{"formula": "Sc2TeS2(013) surface", "sg": "Fddd", "xc": "DFT-r2SCAN", "valence band maximum below the vacuum level [eV]": 5.4}
{"formula": "Mg2Cd2HgS5(010) surface", "sg": "Cm", "case": "6.1 Å slab", "xc": "DFT-HSE06", "valence band maximum below the vacuum level [eV]": 6.5}
{"formula": "Cu2InGaSe2Te2", "sg": "C2", "case": "(100) surface, 8.8 Å film", "xc": "PBEsol+D3", "valence band maximum below the vacuum level [eV]": 4.6}
{"formula": "InGa2P2Sb", "sg": "Imm2", "case": "(100) surface, 8.1 Å film", "xc": "HLE16", "valence band maximum below the vacuum level [eV]": 6.0}
{"formula": "TaNbO5(20-1) surface", "sg": "Cc", "case": "half a layer of O termination above Nb and 2 O, from the bulk band edges", "xc": "DFT-r2SCAN", "valence band maximum below the vacuum level [eV]": 9.0}
{"formula": "CdZn4S5(10-10) surface", "sg": "P3m1", "case": "Zn5S5 termination above Cd2Zn3S5, from the bulk band edges", "xc": "DFT-HSE06", "valence band maximum below the vacuum level [eV]": 6.5}
{"formula": "BaTm2CoO5", "sg": "Pnma", "case": "(100) surface, ending in 2 O over Tm, from the bulk band edges", "xc": "r2SCAN+U", "remark": "4f levels left out", "valence band maximum below the vacuum level [eV]": 4.2}
{"formula": "Ba2NbN3(010) surface", "sg": "C2/c", "case": "2 Ba termination above 2 N, 2 Ba and 2 N, from the bulk band edges", "xc": "DFT-HSE06", "valence band maximum below the vacuum level [eV]": 2.7}
{"formula": "Ba3Lu2O6", "sg": "I4/mmm", "case": "(001) surface", "xc": "DFT-r2SCAN", "valence band maximum below the vacuum level [eV]": 4.2}
{"formula": "potassium chromium disulfide(10-10) surface", "sg": "P-3m1", "case": "12.4 Å slab", "xc": "DFT-HSE06", "valence band maximum below the vacuum level [eV]": 4.7}
{"formula": "sillimanite (Al2SiO5)", "case": "(210) slab, half a layer of AlO termination above half a layer of O, half a layer of O, half a layer of SiO2, half a layer of Al, half a layer of SiO2, half a layer of O, half a layer of O, AlO, Al, half a layer of AlO and O, from the bulk band edges", "xc": "DFT-HSE06", "valence band maximum below the vacuum level [eV]": 8.8}
{"formula": "RbGe3As3(001) surface", "sg": "Pnma", "xc": "r2SCAN+rVV10", "valence band maximum below the vacuum level [eV]": 2.9}
{"formula": "CuGaSnS4(100) surface", "sg": "I-4", "case": "half a layer of S termination above half a layer of S and CuGaSn, from the bulk band edges", "xc": "DFT-HSE06", "valence band maximum below the vacuum level [eV]": 6.7}
{"formula": "BeCN2(100) surface", "sg": "I-4m2", "case": "14.8 Å slab", "xc": "DFT (LDA)", "valence band maximum below the vacuum level [eV]": 6.2}
{"formula": "tungstic oxide(010) surface", "sg": "Pbcm", "case": "half a layer of O termination above half a layer of O and W, from the bulk band edges", "xc": "DFT-r2SCAN", "valence band maximum below the vacuum level [eV]": 8.0}
{"formula": "CdGa4Sb4S(11-20) surface", "sg": "R3m", "case": "CdGa4Sb4S termination above CdGa4Sb4S, from the bulk band edges", "xc": "r2SCAN+rVV10", "valence band maximum below the vacuum level [eV]": 4.7}